Calculations on Rb4Hf11Te24 [P-31m] with r²SCAN+rVV10 yield a unit cell volume (Z = 1) of 1526 Å³ and a volume per atom of 39.13 Å³.